Computed values

Crystal; Symmetry; System; Theory; Calculated widest band gap in the vicinity of the Fermi level [eV]; Calculated occupied-unoccupied gap [eV]; Total spin magnetic moment of the cell [μB]; Maximum site-projected spin moment [μB]
ZnBaCl4; Pbcn; neutral chlorine interstitial (Cl_i), 24-atom simulation cell; HSE06 hybrid DFT; 3.548; 2.118; 1; 0.593